Simulation summary

When CuAl3Se5 in #1 is calculated with r2SCAN, the heat of formation is -0.9 eV atom⁻¹.
We ran r2SCAN on Mo13Cr3 in #38 and found that its net magnetization is 0.0 μB/atom.